Within r²SCAN, Gd(OH)2Cl in P21/m, no. 11 is found to have a Bader volume averaged over Gd sites of 14.5 Å3, a Bader volume averaged over O sites of 13.2 Å3, a Bader volume averaged over H sites of 2.3 Å3 and a Bader volume averaged over Cl sites of 27.0 Å3.
the Mg-Ga-Al compound MgGa12Al7 in R-3, no. 148 was studied in r²SCAN, where its Bader volume averaged over Mg sites equals 5.5 Å3, its Bader volume averaged over Ga sites equals 21.0 Å3 and its Bader volume averaged over Al sites equals 14.8 Å3.
Within r²SCAN, the nickel iridium telluride NiIr2Te4 in Fd-3m, no. 227 is found to have a Bader volume averaged over Ir sites of 19.8 Å3, a Bader volume averaged over Ni sites of 16.8 Å3 and a Bader volume averaged over Te sites of 26.2 Å3.
Within r²SCAN, MgHfCuIn in P4mm is found to have a Bader volume averaged over Mg sites of 6.6 Å3, a Bader volume averaged over Hf sites of 16.9 Å3, a Bader volume averaged over Cu sites of 22.7 Å3 and a Bader volume averaged over In sites of 29.1 Å3.
ordered Ta0.5Nb0.5Pd2 in Pmmm, no. 47 was studied in r²SCAN, where its Bader volume averaged over Ta sites equals 13.7 Å3, its Bader volume averaged over Nb sites equals 13.5 Å3 and its Bader volume averaged over Pd sites equals 16.5 Å3.
the strontium gold silicide Sr3Au4Si4 in Immm, no. 71 was studied in r²SCAN, where its Bader volume averaged over Sr sites equals 18.6 Å3, its Bader volume averaged over Au sites equals 27.1 Å3 and its Bader volume averaged over Si sites equals 20.1 Å3.
Within r²SCAN, the thallium lutetium copper sulfide TlLu2CuS4 in Cmcm, no. 63 is found to have a Bader volume averaged over Tl sites of 27.3 Å3, a Bader volume averaged over Lu sites of 13.9 Å3, a Bader volume averaged over Cu sites of 12.7 Å3 and a Bader volume averaged over S sites of 26.9 Å3.
Within r2SCAN+rVV10, C2H3N3OS in P-1, no. 2 is found to have a Bader volume averaged over C sites of 5.8 Å3, a Bader volume averaged over H sites of 3.0 Å3, a Bader volume averaged over O sites of 17.7 Å3, a Bader volume averaged over N sites of 14.1 Å3 and a Bader volume averaged over S sites of 22.9 Å3.
Tl2Sr(SeO4)2 in R-3m was studied in r²SCAN, where its Bader volume averaged over Tl sites equals 26.5 Å3, its Bader volume averaged over Sr sites equals 17.6 Å3, its Bader volume averaged over Se sites equals 8.2 Å3 and its Bader volume averaged over O sites equals 15.7 Å3.
Sr2Mg12In7 in P-3 was studied in r²SCAN, where its Bader volume averaged over Sr sites equals 22.3 Å3, its Bader volume averaged over Mg sites equals 9.6 Å3 and its Bader volume averaged over In sites equals 54.8 Å3.
Within r²SCAN, Pt3Ag7 in C2/m is found to have a Bader volume averaged over Pt sites of 18.9 Å3 and a Bader volume averaged over Ag sites of 15.5 Å3.
Ba2Pd6InSn in C2/m was studied in r²SCAN, where its Bader volume averaged over Ba sites equals 27.7 Å3, its Bader volume averaged over Pd sites equals 23.2 Å3, its Bader volume averaged over In sites equals 21.9 Å3 and its Bader volume averaged over Sn sites equals 22.9 Å3.
Within r²SCAN, CmIO5 in C2/c, no. 15 is found to have a Bader basin volume averaged over Cm sites of 17.0 Å3, a Bader volume averaged over I sites of 8.7 Å3 and a Bader volume averaged over O sites of 15.3 Å3.
TlMgAsO4·6H2O in Pmn21, no. 31 was studied in r2SCAN+rVV10, where its Bader volume averaged over Tl sites equals 33.5 Å3, its Bader volume averaged over Mg sites equals 4.7 Å3, its Bader volume averaged over H sites equals 1.5 Å3, its Bader volume averaged over As sites equals 7.9 Å3 and its Bader volume averaged over O sites equals 17.4 Å3.
La5SeS4 in Immm was studied in r2SCAN+rVV10, where its Bader volume averaged over La sites equals 22.7 Å3, its Bader volume averaged over Se sites equals 31.4 Å3 and its Bader volume averaged over S sites equals 28.2 Å3.
Within r2SCAN+rVV10, the calcium bismuth telluride Ca3Bi2Te6 in R-3m, no. 166 is found to have a Bader volume averaged over Ca sites of 14.7 Å3, a Bader volume averaged over Bi sites of 27.3 Å3 and a Bader volume averaged over Te sites of 45.0 Å3.